DFT results

Calculations on Br2 F2 Os1 (space group Cmmm) with r2SCAN+rVV10 yield a magnetic moment per formula unit of 0.00 μB.

With DFT-r2SCAN, we obtain for CaBe2Ge2-type YIr$_{2}$Si$_{2}$ a net magnetic moment of 0.00 μB per formula unit.

With GAM, we obtain for Co1 Fe3 Ni3 Pt1 (space group Pmm2) (remark: another spin order may be lower) a net moment per formula unit of 13.15 μB.

With DFT-PBEsol, we obtain for Bi1 Fe1 In2 O6 (space group R3) (remark: not the ground state) a net moment per formula unit of 5.0 μB.

With DFT-r2SCAN, we obtain for Ce2 In2 La1 (space group Imm2) (remark: another spin order may be lower) a magnetic moment of 1.90 μB/formula unit.

Calculations on spinel SnGe$_{2}$N$_{4}$ with DFT-r2SCAN yield a net magnetisation per formula unit of 0.00 Bohr magnetons.

Calculations on Ga5 In3 O20 Zn8 (space group P6$_{3}$/mmc) with DFT-r2SCAN yield a net magnetisation per formula unit of 0.00 Bohr magnetons.

Calculations on CaF2-type PtGa$_{2}$ with DFT-r2SCAN yield a net magnetic moment of 0.00 μB per formula unit.

Calculations on EuPtBi (space group Pnma) with DFT-PBE yield a net magnetic moment of 0.00 μB/formula unit.

Calculations on Ge2 Sm2 Tl1 (space group P4/mbm) with DFT-r2SCAN (remark: 4f moments left out) yield a total magnetic moment per formula unit of 0.00 μB.

With HSEsol, we obtain for Sn1 Te4 Zr1 (space group Cmc2$_{1}$) a total spin moment of 0.00 μB per formula unit.

With r2SCAN+U+rVV10, we obtain for Mn3 O8 Pb2 (space group C2/m) a net magnetic moment of 9.00 μB per formula unit.

Calculations on Al6 Cu3 Fe1 (space group P3m1) with DFT-r2SCAN yield a total magnetic moment of 0.00 μB per formula unit.

With DFT-r2SCAN, we obtain for Pr2IrAg (space group P21/m) (remark: 4f moments left out) a total magnetic moment of 0.00 μB per formula unit.

With DFT-r2SCAN, we obtain for La1 Ni2 Zn3 (space group P6/mmm) a net magnetic moment of 0.00 μB per formula unit.

With DFT-PBE, we obtain for Ce3 P1 Si5 (space group P$\bar{6}$2m) a total spin moment per formula unit of 0.00 μB.

With r2SCAN+SOC, we obtain for Fe2 Ta1 Zr1 (space group P4/mmm) (remark: other calculations of this phase find no net moment) a magnetic moment per formula unit of 1.40 μB.

With r2SCAN+rVV10, we obtain for Br1 Cs1 F4 Tl4 (space group R$\bar{3}$m) a net magnetisation per formula unit of 0.00 Bohr magnetons.

Calculations on C6 Cs2 Mn1 N6 Na1 (space group P2$_{1}$/c) with DFT-r2SCAN yield a total spin moment of 2.00 μB/formula unit.

With DFT-HSE06, we obtain for Ba2 Mn1 Se4 (space group I4/mmm) (remark: not the ground state) a total magnetic moment of 0.01 μB/formula unit.

With DFT-r2SCAN, we obtain for Mn1 Pt2 Sc1 (space group Pmmm) a magnetic moment of 0.00 μB/formula unit.

Calculations on La1 Ni3 (space group R$\bar{3}$m) with r2SCAN+rVV10 (remark: the magnetic order is undecided) yield a net magnetic moment of 0.3 μB per formula unit.

Calculations on V3Fe2Pt (space group P3m1) with DFT-r2SCAN (remark: doubtful; another spin order may be lower) yield a net magnetic moment of 2.39 μB per formula unit.

Calculations on LaNi4Sb3O12 (space group P1) with r2SCAN+U+rVV10 yield a total spin moment of 0.00 μB/formula unit.

With rev-vdW-DF2, we obtain for Se2 Te2 V1 W1 (space group P$\bar{6}$m2) (remark: another spin order may be lower) a net magnetisation per formula unit of 0.93 Bohr magnetons.

Calculations on Cs2PdH2 (space group I4/mmm) with DFT-r2SCAN yield a net moment per formula unit of 0.00 μB.

With r2SCAN+rVV10, we obtain for Ba1 Cs1 In2 Ru8 Sn5 Ta3 (space group Pmmm) a net magnetic moment of 0.00 μB/formula unit.

Calculations on I3 Sr2 (space group P6$_{3}$mc) with r2SCAN+rVV10 yield a magnetic moment of 0.00 μB per formula unit.

With DFT-r2SCAN, we obtain for low-temperature argyrodite Cu$_{8}$GeS$_{6}$ a total magnetic moment per formula unit of 0.00 μB.

Calculations on Al2 Pd5 U1 (space group I4/mmm) with PBEsol+SOC yield a magnetic moment of 1.70 μB/formula unit.

With HSEsol, we obtain for Ag8 In8 N1 Te15 (space group C2) a net moment of 0.00 μB/formula unit.

With DFT-r2SCAN, we obtain for Ag1 Au2 Ti1 (space group P4/mmm) a magnetic moment of 1.01 μB/formula unit.